Computed values

r2SCAN run on B2 MnNi (space group Pm-3m) finished: PDOS(EF) of manganese 3d orbitals per eV per atom of Mn = 0.15, PDOS(EF) of nickel 3d orbitals per eV per atom of Ni = 0.61